Simulation summary

| compound | symmetry | method | static permittivity entered in the AMSET transport calculation | effective POP energy [meV] |
|---|---|---|---|---|
| ordered Mg2Ge0.5Si0.5 | R-3m, rhombohedral | phonons at Γ and the response to a field (r2SCAN+rVV10) | 19.4 | 38 |